| Crystal | Space group | Method | Remark | Result |
|---|---|---|---|---|
| MgNi4O5(O2)2 | P2/c | r²SCAN+U | - | net moment per formula unit 8.00 μB |
| Hf2MnTe4 | C2/m | r²SCAN | another spin order may be lower | net magnetic moment 3.87 μB/formula unit |
| Cr2FeCoO6 | R3 | r²SCAN | another spin order may be lower | total magnetic moment 11.0 μB/formula unit |
| 1T-CrS2 | - | rVV10 | - | magnetic moment 2.06 μB/formula unit |
| Sc3InS6 | I4_1/amd | r²SCAN+rVV10 | - | magnetic moment 0.00 μB per formula unit |
| LiFeO2 | P6_3mc | r²SCAN+U | - | magnetic moment 0.00 μB per formula unit |
| BaMgCo5P2 | P4/mmm | GGA-PBEsol | another spin order may be lower | total spin moment 3.04 μB per formula unit |
| Sr3Mg6Sn2Si3 | P6_3/m | r²SCAN | - | net magnetic moment per formula unit 0.00 μB |